Calculated properties

When Sn_Sb in wurtzite InSb is calculated with a hydrogen-like model (on r²SCAN+rVV10's band mass) (remark: a hydrogen-like estimate), the acceptor charge transition level referenced to the VBM is 0.03 eV and the depth of the deepest CTL from the closest band edge is 0.03 eV.

We ran r²SCAN on triclinic Mg₂S₂Cl₃ (#2) and found that its volume is 26.7 Å^3/atom.

We ran a dielectric-dependent hybrid with spin–orbit coupling on β-Al1.25Ga0.75O3/β-Al0.75Ga1.25O3 on β-Al1.25Ga0.75O3(010) (remark: this method failed a lab check: barrier for holes) and found that its valence band discontinuity ΔE_v (positive if higher in β-Al₁.₂₅Ga₀.₇₅O₃) is -0.071 eV.

We ran r²SCAN with spin–orbit coupling on electron transport in tetragonal BiInPd₂Hf₂ (#122) (remark: The undoped crystal's own electrons and holes change the coefficient by 10 μV/K or more up to 10¹⁹ per cm³ at 600 K and up to 10²⁰ at 900 K, and the second set's often at heavier doping and lower temperature too. Those values hang on the gap, and on giving electrons and holes the same relaxation time. HSE06 gives these bands a gap of 0.46 eV) and found that its Seebeck coefficient at 900 K and a carrier concentration of 1e+18 cm⁻³ is -45 μV K⁻¹, its Seebeck coefficient at 900 K and a carrier concentration of 1e+19 cm⁻³ is -104 μV K⁻¹, its Seebeck coefficient at 900 K and a carrier concentration of 1e+20 cm⁻³ is -256 μV K⁻¹ and its Seebeck coefficient at 900 K and a carrier concentration of 1e+21 cm⁻³ is -121 μV K⁻¹.

We ran r²SCAN+U shifted to the HSE06 gap on tetragonal NbMnRa₂O₆ (#139) and found that its direct-transition absorption onset at α = 1 × 10⁴ cm⁻¹ is 2.98 eV, its calculated absorption onset energy minus bandgap is 0.31 eV, its direct-transition absorption onset at α = 10 × 10⁴ cm⁻¹ is 4.16 eV, its direct optical absorption coefficient α at λ = 589 nm is 0.00 per μm and its ideal PCE at 0.5 μm absorber thickness (direct transitions only) is 4.3 %.

We ran HISS on tetragonal Mo₂Si (#139) and found that its calculated band gap E_g is 0.00 eV.

We ran r²SCAN on tetragonal InTl₄F₅ (#79) and found that its E_hull is 83 meV atom⁻¹, its cohesion energy is 3.35 eV atom⁻¹, its density is 8.31 g/cc and its SOC-corrected formation energy is -1.772 eV atom⁻¹.

When a-Si₀.₅₅Al₀.₄₅O₁.₅₂₁N₀.₁₆₉ is calculated with a learned potential, the density is 2.567 g/cc, the number density n is 76.597 atoms/nm³ and the average cation CN is 4.130.